{"formula": "RbSCN", "sg": "Pnma, orthorhombic", "xc": "r²SCAN+rVV10", "field gradient Vzz (Rb) [×10²¹ V/m²]": 3.44, "field gradient's asymmetry (Rb)": 0.31, "quadrupole coupling size (Rb) [MHz]": 11.1, "highest NQR line (Rb) [MHz]": 5.64, "field gradient Vzz (C) [×10²¹ V/m²]": -3.47, "field gradient's asymmetry (C)": 0.01}
{"formula": "Rb3RuOF5", "sg": "I4mm", "xc": "r²SCAN", "field gradient Vzz (Ru) [×10²¹ V/m²]": 6.44, "field gradient's asymmetry (Ru)": 0.00, "quadrupole coupling size (Ru) [MHz]": 71.6, "highest NQR line (Ru) [MHz]": 21.5, "field gradient Vzz (O) [×10²¹ V/m²]": 4.18, "field gradient's asymmetry (O)": 0.00}
{"formula": "ZrCrAs2", "sg": "P-3m1, trigonal", "xc": "r²SCAN", "field gradient Vzz (Zr) [×10²¹ V/m²]": -6.94, "field gradient's asymmetry (Zr)": 0.00, "quadrupole coupling size (Zr) [MHz]": 29.5, "highest NQR line (Zr) [MHz]": 8.86, "field gradient Vzz (Cr) [×10²¹ V/m²]": -1.50, "field gradient's asymmetry (Cr)": 0.00}
{"formula": "IrPd", "sg": "Pmmn", "xc": "r²SCAN", "field gradient Vzz (Pd) [×10²¹ V/m²]": 1.61, "field gradient's asymmetry (Pd)": 0.66, "quadrupole coupling size (Pd) [MHz]": 25.7, "highest NQR line (Pd) [MHz]": 7.18}
{"formula": "Eu2AgTe4", "sg": "P-4m2, tetragonal", "xc": "r²SCAN+rVV10", "field gradient Vzz (Ag) [×10²¹ V/m²]": 0.50, "field gradient's asymmetry (Ag)": 0.00, "field gradient Vzz (Eu) [×10²¹ V/m²]": 4.97, "field gradient's asymmetry (Eu)": 0.39, "quadrupole coupling size (Eu) [MHz]": 109, "highest NQR line (Eu) [MHz]": 31.7}
{"formula": "Cs2CuF6", "sg": "I4/mmm", "xc": "r²SCAN", "field gradient Vzz (Cs) [×10²¹ V/m²]": -0.40, "field gradient's asymmetry (Cs)": 0.00, "quadrupole coupling size (Cs) [MHz]": 0.034, "highest NQR line (Cs) [MHz]": 0.007, "field gradient Vzz (Cu) [×10²¹ V/m²]": 14.4, "field gradient's asymmetry (Cu)": 0.00}
{"formula": "BaYZn2", "sg": "P4/mmm, tetragonal", "xc": "r²SCAN", "field gradient Vzz (Zn) [×10²¹ V/m²]": -1.78, "field gradient's asymmetry (Zn)": 0.00, "quadrupole coupling size (Zn) [MHz]": 5.26, "highest NQR line (Zn) [MHz]": 1.58}
{"formula": "IrAsS", "sg": "Pca2_1, orthorhombic", "xc": "r²SCAN", "field gradient Vzz (As) [×10²¹ V/m²]": 26.8, "field gradient's asymmetry (As)": 0.04, "quadrupole coupling size (As) [MHz]": 201, "highest NQR line (As) [MHz]": 101, "field gradient Vzz (S) [×10²¹ V/m²]": 5.16, "field gradient's asymmetry (S)": 0.10}
{"formula": "AuSn4As2", "sg": "P-1", "xc": "r²SCAN+rVV10", "field gradient Vzz (As) [×10²¹ V/m²]": -4.14, "field gradient's asymmetry (As)": 0.80, "quadrupole coupling size (As) [MHz]": 31.1, "highest NQR line (As) [MHz]": 17.1}
{"formula": "C9H6N2OS2", "sg": "P-1, triclinic", "xc": "r²SCAN+rVV10", "field gradient Vzz (O) [×10²¹ V/m²]": -14.7, "field gradient's asymmetry (O)": 0.14, "quadrupole coupling size (O) [MHz]": 9.11, "highest NQR line (O) [MHz]": 2.72}
{"formula": "K4SiO4", "sg": "P21/c", "xc": "r²SCAN", "field gradient Vzz (Si) [×10²¹ V/m²]": 0.61, "field gradient's asymmetry (Si)": 0.41}
{"formula": "Ti3Rh4Sn", "sg": "Pmma, orthorhombic", "xc": "r²SCAN", "field gradient Vzz (Sn) [×10²¹ V/m²]": -1.95, "field gradient's asymmetry (Sn)": 0.82}
{"formula": "YNiSi", "sg": "Pnma, orthorhombic", "xc": "r²SCAN", "field gradient Vzz (Y) [×10²¹ V/m²]": 2.51, "field gradient's asymmetry (Y)": 0.58, "field gradient Vzz (Ni) [×10²¹ V/m²]": -2.77, "field gradient's asymmetry (Ni)": 0.85, "quadrupole coupling size (Ni) [MHz]": 10.9, "highest NQR line (Ni) [MHz]": 6.04}
{"formula": "Y4ZnIn", "sg": "P4/mmm, tetragonal", "xc": "r²SCAN", "field gradient Vzz (Zn) [×10²¹ V/m²]": -0.81, "field gradient's asymmetry (Zn)": 0.00, "quadrupole coupling size (Zn) [MHz]": 2.38, "highest NQR line (Zn) [MHz]": 0.713, "field gradient Vzz (In) [×10²¹ V/m²]": -7.79, "field gradient's asymmetry (In)": 0.00}
{"formula": "YTaO2(TeO3)2", "sg": "Cmce, orthorhombic", "xc": "r²SCAN", "field gradient Vzz (Y) [×10²¹ V/m²]": 2.71, "field gradient's asymmetry (Y)": 0.41, "field gradient Vzz (Ta) [×10²¹ V/m²]": 27.5, "field gradient's asymmetry (Ta)": 0.13, "quadrupole coupling size (Ta) [MHz]": 2110, "highest NQR line (Ta) [MHz]": 451}
{"formula": "KPbRhBr6", "sg": "P-31c, trigonal", "xc": "r²SCAN+rVV10", "field gradient Vzz (K) [×10²¹ V/m²]": -0.072, "field gradient's asymmetry (K)": 0.00, "quadrupole coupling size (K) [MHz]": 0.105, "highest NQR line (K) [MHz]": 0.052, "field gradient Vzz (Pb) [×10²¹ V/m²]": 12.5, "field gradient's asymmetry (Pb)": 0.00}
{"formula": "NiBiSb", "sg": "Pmn2_1, orthorhombic", "xc": "r²SCAN", "field gradient Vzz (Ni) [×10²¹ V/m²]": 0.53, "field gradient's asymmetry (Ni)": 0.27, "quadrupole coupling size (Ni) [MHz]": 2.06, "highest NQR line (Ni) [MHz]": 1.04, "field gradient Vzz (Bi) [×10²¹ V/m²]": 23.0, "field gradient's asymmetry (Bi)": 0.35}
{"formula": "KInVCl6", "sg": "P-31c, trigonal", "xc": "r²SCAN+U+rVV10", "field gradient Vzz (Cl) [×10²¹ V/m²]": -9.52, "field gradient's asymmetry (Cl)": 0.94, "quadrupole coupling size (Cl) [MHz]": 18.8, "highest NQR line (Cl) [MHz]": 10.7}
{"formula": "Sc2Ni2Ga3", "sg": "C2/m, monoclinic", "xc": "r²SCAN", "field gradient Vzz (Sc) [×10²¹ V/m²]": -1.80, "field gradient's asymmetry (Sc)": 0.30, "quadrupole coupling size (Sc) [MHz]": 9.57, "highest NQR line (Sc) [MHz]": 2.03, "field gradient Vzz (Ni) [×10²¹ V/m²]": 2.35, "field gradient's asymmetry (Ni)": 0.53}
{"formula": "Fe15Co", "sg": "Pm-3m, cubic", "xc": "r²SCAN", "field gradient Vzz (Co) [×10²¹ V/m²]": 0.00}
{"formula": "LiAlSi2O6", "sg": "P2_1/c, monoclinic", "xc": "r²SCAN", "field gradient Vzz (Li) [×10²¹ V/m²]": 0.086, "field gradient's asymmetry (Li)": 0.59, "quadrupole coupling size (Li) [MHz]": 0.083, "highest NQR line (Li) [MHz]": 0.044, "field gradient Vzz (Al) [×10²¹ V/m²]": -0.50, "field gradient's asymmetry (Al)": 0.68}
{"formula": "TiSiAs", "sg": "P4/nmm, tetragonal", "xc": "r²SCAN", "field gradient Vzz (Ti) [×10²¹ V/m²]": -0.44, "field gradient's asymmetry (Ti)": 0.00, "quadrupole coupling size (Ti) [MHz]": 2.61, "highest NQR line (Ti) [MHz]": 0.560, "field gradient Vzz (Si) [×10²¹ V/m²]": -3.78, "field gradient's asymmetry (Si)": 0.00}
{"formula": "La14YSc", "sg": "P4/mmm", "xc": "r²SCAN", "field gradient Vzz (Y) [×10²¹ V/m²]": -0.72, "field gradient's asymmetry (Y)": 0.00, "field gradient Vzz (Sc) [×10²¹ V/m²]": -0.61, "field gradient's asymmetry (Sc)": 0.00, "quadrupole coupling size (Sc) [MHz]": 3.23, "highest NQR line (Sc) [MHz]": 0.693}
{"formula": "Ba2CuMgFe2F14", "sg": "C2/c, monoclinic", "xc": "r²SCAN+U", "field gradient Vzz (Fe) [×10²¹ V/m²]": -2.81, "field gradient's asymmetry (Fe)": 0.42}